{"formula": "zircon-type ZrSiO₄", "case": "substitutional Y impurity at the Zr site next to a substitutional La impurity at the Zr site", "xc": "HSE06", "remark": "a lower state of La_Zr–Y_Zr(+1) may be missing", "binding energy Eb (La(Zr) (q = +1) + Y(Zr) (q = 0) -> (La(Zr)–Y(Zr)) (q = +1), isolated defects minus complex) [eV]": 0.26}
{"formula": "diamond cubic Si", "sg": "Fd-3m", "case": "Cl interstitial next to a substitutional Sn atom", "xc": "HSE06", "remark": "Sn_Si–Cl_i(+1) is lower with its parts further apart", "binding energy Eb (Sn(Si) (q = 0) + Clᵢ (q = +1) -> (Sn(Si)–Clᵢ) (q = +1), isolated defects minus complex) [eV]": -0.12}
{"formula": "monoclinic ZrO₂", "sg": "P2₁/c", "case": "H interstitial next to a substitutional Nb impurity at the Zr site", "xc": "HSE06", "binding energy Eb (Fermi level at the host's own trapped hole's level, isolated defects minus complex) [eV]": -0.11, "binding energy Eb (EF = Ev + Eg/2, isolated defects minus complex) [eV]": -0.11, "binding energy Eb (n-type limit, EF = Ec, isolated defects minus complex) [eV]": -0.07, "binding energy Eb (neutral pair from neutral constituents, isolated defects minus complex) [eV]": 1.47}
{"formula": "bixbyite In2O3", "sg": "Ia-3", "case": "F on O's site next to interstitial H", "xc": "PBE0", "binding energy Eb (F(O) (q = +1) + Hᵢ (q = +1) -> (F(O)–Hᵢ) (q = +2), isolated defects minus complex) [eV]": -0.31}
{"formula": "hexagonal BN", "case": "substitutional Be impurity at the B site next to a substitutional Al impurity at the B site", "xc": "PBE0", "binding energy Eb (Al(B) (q = 0) + Be(B) (q = 0) -> (Al(B)–Be(B)) (q = 0), isolated defects minus complex) [eV]": 0.61, "binding energy Eb (Al(B) (q = 0) + Be(B) (q = -1) -> (Al(B)–Be(B)) (q = -1), isolated defects minus complex) [eV]": 0.04}
{"formula": "HfSiO₄", "sg": "I4₁/amd", "case": "substitutional Y impurity at the Hf site next to a substitutional P impurity at the Si site", "xc": "HSE06", "remark": "some electrons of P_Si–Y_Hf(-4) may be the host's own; P_Si–Y_Hf(-4) may not be converged; some electrons of P_Si(-5) may be the host's own; P_Si(-5) may not be converged", "binding energy Eb (n-type limit, EF = Ec, isolated defects minus complex) [eV]": -1.35}
{"formula": "B3 AlAs", "case": "substitutional Be impurity at the Al site next to a substitutional Be impurity at the Al site", "xc": "HSE06", "binding energy Eb (p-type limit, EF = Ev, isolated defects minus complex) [eV]": 0.34, "binding energy Eb (EF = Ev + Eg/2, isolated defects minus complex) [eV]": -0.40, "binding energy Eb (n-type limit, EF = Ec, isolated defects minus complex) [eV]": -0.40, "binding energy Eb (neutral pair from neutral constituents, isolated defects minus complex) [eV]": 0.34}
{"formula": "4H-SiC", "sg": "P63mc", "case": "As on Si's site next to Si on C's site", "xc": "r²SCAN", "remark": "As_Si–Si_C(+1) can rearrange into a lower defect; As_Si–Si_C can rearrange into a lower defect", "binding energy Eb (As(Si) (q = +1) + Si(C) (q = 0) -> (As(Si)–Si(C)) (q = +1), isolated defects minus complex) [eV]": 0.68}
{"formula": "baddeleyite-type HfO₂", "case": "Li interstitial next to a substitutional Y impurity at the Hf site", "xc": "HSE06", "binding energy Eb (Y(Hf) (q = 0) + Liᵢ (q = +1) -> (Y(Hf)–Liᵢ) (q = +1), isolated defects minus complex) [eV]": 0.12, "binding energy Eb (Y(Hf) (q = -1) + Liᵢ (q = +1) -> (Y(Hf)–Liᵢ) (q = 0), isolated defects minus complex) [eV]": 0.30}
{"formula": "zinc-blende GaAs", "case": "substitutional Cu impurity at the Ga site next to a substitutional Be impurity at the Ga site", "xc": "HSE06", "binding energy Eb (Be(Ga) (q = -1) + Cu(Ga) (q = 0) + h⁺ -> (Be(Ga)–Cu(Ga)) (q = 0), isolated defects minus complex) [eV]": 0.04, "binding energy Eb (Be(Ga) (q = -1) + Cu(Ga) (q = 0) -> (Be(Ga)–Cu(Ga)) (q = -1), isolated defects minus complex) [eV]": -0.07, "binding energy Eb (Be(Ga) (q = -1) + Cu(Ga) (q = -1) -> (Be(Ga)–Cu(Ga)) (q = -2), isolated defects minus complex) [eV]": -0.26, "binding energy Eb (Be(Ga) (q = -1) + Cu(Ga) (q = -2) -> (Be(Ga)–Cu(Ga)) (q = -3), isolated defects minus complex) [eV]": -0.58}
{"formula": "ZrHfO₄", "sg": "Pc", "case": "substitutional F impurity at the O site next to a substitutional Al impurity at the Zr site, long-range-ordered alloy", "xc": "HSE06", "binding energy Eb (Al(Zr) (q = 0) + F(O) (q = +1) -> (Al(Zr)–F(O)) (q = +1), isolated defects minus complex) [eV]": 0.19, "binding energy Eb (Al(Zr) (q = -1) + F(O) (q = +1) -> (Al(Zr)–F(O)) (q = 0), isolated defects minus complex) [eV]": 0.56, "binding energy Eb (Al(Zr) (q = -1) + F(O) (q = 0) -> (Al(Zr)–F(O)) (q = -1), isolated defects minus complex) [eV]": 0.42, "binding energy Eb (Al(Zr) (q = -1) + F(O) (q = -1) -> (Al(Zr)–F(O)) (q = -2), isolated defects minus complex) [eV]": 0.25}
{"formula": "α-quartz SiO₂", "case": "F interstitial next to a substitutional Hf impurity at the Si site", "xc": "HSE06", "remark": "Hf_Si–F_i(+1) can rearrange into a lower defect; Hf_Si–F_i can rearrange into a lower defect; the host may rearrange around Hf_Si–F_i(+1); F_i(+1) can rearrange into a lower defect; F_i can rearrange into a lower defect", "binding energy Eb (Hf(Si) (q = 0) + Fᵢ (q = +1) -> (Hf(Si)–Fᵢ) (q = +1), isolated defects minus complex) [eV]": 0.72}
{"formula": "ZnGaInO₄", "sg": "P2/m", "case": "Zn-on-Ga antisite defect next to a substitutional Hf impurity at the In site, long-range-ordered alloy", "xc": "PBE0", "binding energy Eb (Hf(In) (q = +1) + Zn(Ga) (q = 0) -> (Hf(In)–Zn(Ga)) (q = +1), isolated defects minus complex) [eV]": 0.12, "binding energy Eb (Hf(In) (q = +1) + Zn(Ga) (q = -1) -> (Hf(In)–Zn(Ga)) (q = 0), isolated defects minus complex) [eV]": 0.36}
{"formula": "tetragonal SnO", "case": "substitutional K impurity at the Sn site next to a substitutional Ga impurity at the Sn site", "xc": "HSE06", "binding energy Eb (p-type limit, EF = Ev, isolated defects minus complex) [eV]": 0.47, "binding energy Eb (EF = Ev + Eg/2, isolated defects minus complex) [eV]": 0.24, "binding energy Eb (n-type limit, EF = Ec, isolated defects minus complex) [eV]": -0.07, "binding energy Eb (neutral pair from neutral constituents, isolated defects minus complex) [eV]": 0.63}
{"formula": "hexagonal La2O3", "sg": "P-3m1", "case": "F on O's site next to a vacancy of La", "xc": "HSE06", "remark": "F_O–v_La can rearrange into a lower defect; a level of F_O(0) may be missing", "binding energy Eb (F(O) (q = 0) + V(La) (q = -3) -> (F(O)–V(La)) (q = -3), isolated defects minus complex) [eV]": 0.41}
{"formula": "wurtzite GaN", "case": "substitutional Sn impurity at the Ga site next to a substitutional Cd impurity at the Ga site", "xc": "r²SCAN", "binding energy Eb (Cd(Ga) (q = 0) + Sn(Ga) (q = +1) -> (Cd(Ga)–Sn(Ga)) (q = +1), isolated defects minus complex) [eV]": 0.10, "binding energy Eb (Cd(Ga) (q = -1) + Sn(Ga) (q = +1) -> (Cd(Ga)–Sn(Ga)) (q = 0), isolated defects minus complex) [eV]": 0.44}